{"compound": "BiBaLi", "space_group": "P6_3/mmc, no. 194", "method": "r2SCAN+rVV10", "conventional cell volume [Å³]": 198.1, "number of atoms in the cell": 6, "volume per atom [Å³]": 33.02}
{"compound": "Ga3AlAsBi3", "space_group": "Pmm2, no. 25", "method": "vdW-DF3-opt1", "unit-cell volume (Z = 1) [Å³]": 235.4}
{"compound": "Sn2Fe3Mo3", "space_group": "Amm2, no. 38", "method": "MACE-MPA-0 (machine-learned potential)", "conventional cell volume (Z = 2) [Å³]": 249.1, "volume per atom [Å³]": 15.57}
{"compound": "K3TaF8", "space_group": "P63mc", "method": "r²SCAN", "unit cell volume (Z = 2) [Å³]": 365.5}
{"compound": "orthorhombic dinickel silicide", "method": "PET-OMat-S (machine-learned potential)", "conventional cell volume (12 atoms) [Å³]": 131.4}
{"compound": "Ge3C", "space_group": "Imm2, no. 44", "method": "r2SCAN+rVV10", "unit cell volume (Z = 4) [Å³]": 269.9}
{"compound": "IrCsF6", "space_group": "R-3, no. 148", "method": "r²SCAN", "volume of the conventional unit cell (hexagonal axes, Z = 3) [Å³]": 423.6, "volume per atom [Å³]": 17.65}
{"compound": "Fe9Na7O18", "space_group": "P-1, no. 2", "method": "r2SCAN+U+rVV10", "cell volume [Å³]": 373.7, "number of atoms in the cell": 34}
{"compound": "Zn2NiPt", "space_group": "Pmmm, no. 47", "method": "GGA-PBE", "volume of the unit cell [Å³]": 53.64, "number of formula units Z": 1}
{"compound": "FePd (iron palladium)", "space_group": "R-3m, no. 166", "method": "SevenNet-0 (machine-learned potential)", "unit cell volume (hexagonal axes, Z = 3) [Å³]": 82.87, "volume per atom [Å³]": 13.81}
{"compound": "Hg3Te2I2", "space_group": "Imma, no. 74", "method": "r2SCAN+D3", "cell volume V [Å³]": 1021, "number of formula units Z": 4}
{"compound": "IrKRbCsBr6", "space_group": "F-43m, no. 216", "method": "GGA-PBEsol", "conventional cell volume [Å³]": 1345, "number of formula units Z": 4}
{"compound": "ordered In2Si0.5Ge1.5O7", "space_group": "R-3m, no. 166", "method": "r2SCAN+D3(BJ)-ATM", "conventional cell volume (hexagonal axes, 66 atoms) [Å³]": 673.2}
{"compound": "δ-tungsten mononitride", "space_group": "P-6m2, no. 187", "method": "PET-OMat-S (machine-learned potential)", "cell volume V [Å³]": 20.73, "number of atoms in the cell": 2}
{"compound": "Zr2HfGeO8", "space_group": "Pmm2, no. 25", "method": "PET-OMat-S (machine-learned potential)", "unit-cell volume (Z = 1) [Å³]": 135.3, "volume per atom [Å³]": 11.28}
{"compound": "SnTiBa2O6", "space_group": "P4/mmm, no. 123", "method": "GGA-PBEsol", "conventional cell volume [Å³]": 132.9, "number of formula units Z": 1, "volume per atom [Å³]": 13.29}